rev-vdW-DF2 run on tin(IV) chloride [P-43m] finished: cell volume (Z = 1) = 153.1 Å³